DFT results

r²SCAN and r²SCAN+rVV10 gives Sr5OS4 in I4 a highest polar longitudinal frequency of 335 cm-1.